Simulation summary

LiCaCl₃ (R3c, rhombohedral) was studied in MS0 (remark: doubtful), where its electron effective mass equals 0.48 m_e.
PrZn₃P₃ (P6₃/mmc, hexagonal) was studied in DFT-r2SCAN, where its electron effective mass equals 0.45 m_e.
spinel MgIn₂Se₄ was studied in r2SCAN+rVV10, where its electron effective mass equals 0.33 m_e.
ScOCl (Pmmn) was studied in vdW-DF-cx, where its electron effective mass equals 1.76 m_e.
Ca₂NiTeO₆ (P2₁/c, monoclinic) was studied in r2SCAN+U, where its electron effective mass equals 0.57 m_e.
FeCr₂O₈(NO₂) (C2/m, monoclinic) was studied in r2SCAN+U+rVV10, where its electron effective mass equals 20.00 m_e.
Within DFT-r2SCAN, Na₃PO₃Se (R3c, rhombohedral) is found to have an electron effective mass of 0.39 m_e.
β-Li₂TiO₃ was studied in DFT-r2SCAN, where its electron effective mass equals 2.30 m_e.
Within r2SCAN+U, BaW₂O₆ (C2/m, monoclinic) is found to have an electron effective mass of 5.40 m_e.
Mg₃BN₃ (P4/mmm, tetragonal) (initially P4/mmm) was studied in DFT-HSE06, where its electron effective mass equals 0.31 m_e.
Ca4GeS5 (I4) was studied in DFT-r2SCAN, where its electron effective mass equals 0.47 m_e.
Ba₂SOCl₂ (C2, monoclinic) was studied in DFT (LDA), where its electron effective mass equals 0.98 m_e.
SiWO₅ (C2/c, monoclinic) was studied in r2SCAN+D3(BJ), where its electron effective mass equals 1.05 m_e.
Within r2SCAN+rVV10, Ba₃As₂S₇ (C2/c, monoclinic) is found to have an electron effective mass of 2.30 m_e.
Within DFT-r2SCAN, Rb₂PuF₇ (C2/c, monoclinic) is found to have an electron effective mass of 31.00 m_e.
Within r2SCAN+rVV10, LiAg₅Br₆ (P3m1, trigonal) is found to have an electron effective mass of 0.37 m_e.